Simulation summary

Within r2SCAN, Na2Zn2O3 [C2/m] is found to have a cell volume V (Z = 2) of 180.3 Å³.